Computed values

At the PBE level, monoclinic ScAlN2 in C2/m, monoclinic shows a volume of the unit cell of 241.1 Å³ and a number of formula units Z of 6.
According to r2SCAN, monoclinic RbKAuP in P21/m, monoclinic has a volume of the unit cell (Z = 2) of 237.2 Å³ and a volume per atom of 29.65 Å³.